First-principles data

Calculations on LaPdZn intermetallic (Pnma, orthorhombic) with r2SCAN yield a B_0 of 78 GPa.

Calculations on half-Heusler HfRhSb (F-43m) with r2SCAN yield a B_0 of 155 GPa.

Calculations on Li₂Na₂ZrS₃Se (P1, triclinic) with PBEsol (remark: doubtful: it relaxed to a cell whose proportions differ from the given one's by over 8%) yield a B_0 of 11 GPa.

With r2SCAN, we obtain for the titanium cobalt carbide Ti₂Co₆C (Fm3̄m, cubic) a B_0 of 244 GPa.